First-principles data

Formula  Symmetry  Case  Method  Result
Mg8Cu5AuGe2  C2/m  -  r2SCAN  min. Au–1NN distance 2.754 Å; longest Au–neighbour distance in the first coordination sphere 2.766 Å
LuCuO2  P6_3/mmc  -0.5% (10-10) biaxial strain  PBEsol  lowest zone-center optical phonon frequency (negative if imaginary) 26.02 1/cm; direction-averaged optical dielectric constant 5.261; directionally averaged long-wavelength refractive index 2.294